Within DFT-r2SCAN, tetragonal AgCuAl2Se4 in I-42m (remark: without LO-TO splitting) is found to have a highest Γ-point phonon frequency of 385 cm-1.

Within DFT-PBEsol, Y4SnAsS2 in P2/m is found to have a formation enthalpy of -1.63 eV atom⁻¹.

trigonal MgCd3SeTe3 in P3m1 was studied in M06-SX, where its atomic volume equals 32.9 Å3/atom.

monoclinic Na3Mn2Se4 in C2/c was studied in r2SCAN+rVV10, where its m* of holes at 15° from the a-axis equals 7.2 m_0, its hole effective mass at 15 degrees from the direction perpendicular to the ab plane equals 9.7 m_0 and its hole effective mass along the b axis equals 9.9 m_0.

Within DFT-r2SCAN, trigonal BaRhRuO6 in P312 (evaluated at temperature T = 300 K) is found to have a single-grain lattice thermal conductivity κl (a axis, 100 nm grain) of 5.8 W/m-K, a lattice thermal conductivity along the b axis within a single 100 nm grain of 5.8 W/m-K and a lattice thermal conductivity along the c axis within a single 100 nm grain of 2.1 W/m-K.

SrPt2GaSi in P4/nmm was studied in DFT-r2SCAN, where its Sr-site Vzz equals 1.04 ×10²¹ V/m², its EFG asymmetry (Sr) equals 0.00, its Sr quadrupolar coupling magnitude equals 7.70 MHz, its highest ν_NQR(Sr) equals 1.28 MHz, its Ga-site Vzz equals -3.81 ×10²¹ V/m² and its EFG asymmetry (Ga) equals 0.00.

Within r2SCAN+U, tetragonal NaCePuCl6 in P42nm is found to have a Ce 5d electron count per atom (filled states) of 1.1, a band center ε_5d − E_VBM of occupied Ce states of -5.96 eV, a Ce 4f electron count per atom (filled states) of 1.3, a band center ε_4f − E_VBM of occupied Ce states of -1.54 eV, a Pu 6d electron count per atom (filled states) of 1.0 and a band center ε_6d − E_VBM of occupied Pu states of -5.87 eV.

Within DFT (LDA), cubic VZn3 in Pm-3m is found to have a density of states within about 0.2 eV of the Fermi energy of 0.459 states/eV per atom, an average electron speed at the Fermi level of 3.815 10⁵ m/s, a polycrystalline shear modulus in the Voigt-Reuss-Hill approximation of 80.49 GPa, a modulus of elasticity (Hill average) of 204.8 GPa, a C11 of 221.9 GPa and a C12 of 113.8 GPa.

monoclinic BiGaTe in Pm was studied in r2SCAN+rVV10 and r2SCAN (remark: signs depend on the cell's orientation), where its d31 equals -0.1 pC/N, its d32 equals -2.0 pC/N, its d33 equals 11.4 pC/N and its d35 equals 2.2 pC/N.

tetragonal Mg3Ag4In in P4/mmm was studied in DFT-r2SCAN, where its second-order elastic constant C11 equals 138 GPa, its second-order elastic constant C12 equals 20.8 GPa, its second-order elastic constant C13 equals 66.3 GPa, its second-order elastic constant C33 equals 94.5 GPa, its second-order elastic constant C44 equals 56.1 GPa and its second-order elastic constant C66 equals 12.2 GPa.

Conduction-band electrons in orthorhombic La2WN4 in Fddd was studied in HSE06+SOC, where its thermopower S with 1e+18 carriers/cm³ at 600 K equals -477 uV/K, its thermopower S with 1e+19 carriers/cm³ at 600 K equals -282 uV/K and its thermopower S with 1e+20 carriers/cm³ at 600 K equals -114 uV/K.

Within r2SCAN+rVV10, La4MnSe7 in Cm is found to have a DOS effective mass md* of the conduction band of 0.76 m_0, an effective DOS Nc (T = 300 K) of 1.7e+19 cm^-3, an energy difference from the first conduction band to the next with the same spin of 0.33 eV, an effective mass (holes) of 3.4 m_0, a density of states effective mass of holes of 3.9 m_0 and a hole effective density of states (Nv) at 300 K of 1.9e+20 cm^-3.

Within r2SCAN+U, monoclinic Ag2PbFeF8 in P2/m is found to have a net magnetization of 0.27 T.

Substitutional Cd on the Mg site (next to 4 Pt and 4 Rh) in trigonal Mg3RhPt2 in P-3m1 (1 of 24 replaced) was studied in r2SCAN+SOC (remark: doubtful: it includes the strain energy of another functional's geometry), where its substitutional energy equals 1.00 eV.

monoclinic Fe2Ge3O8 in C2/m was studied in r2SCAN+U, where its rigidity modulus equals 62.9 GPa, its Young's modulus E equals 168 GPa, its Poisson's ratio equals 0.33, its density ρ equals 5.51 g cm⁻³, its bulk modulus equals 160 GPa and its Ranganathan–Ostoja-Starzewski anisotropy index equals 2.4.

orthorhombic Be4ZrTi in Immm was studied in PET-MAD-S 1.6 (machine-learned potential), where its lowest zone-center optical phonon frequency (negative if imaginary) equals -33.67 cm-1.